At the r2SCAN level, hexagonal Pr₇Pt₃ in No. 186 shows an a-axis resistivity at 300 K of 300 uOhm cm and a c-axis resistivity at 300 K of 230 uOhm cm.

At the PBEsol level, L12 MnPd₃ shows an a-axis resistivity at 300 K of 14 uOhm cm and a c-axis resistivity at 300 K of 35 uOhm cm.

At the r2SCAN level, tetragonal Ti₆CN₂ in No. 136 shows an a-axis resistivity at 300 K of 37 uOhm cm and a c-axis resistivity at 300 K of 20 uOhm cm.